DFT results

According to PBE, cubic perovskite rubidium cobalt trifluoride has a magnetic moment of 0.00 μB/formula unit.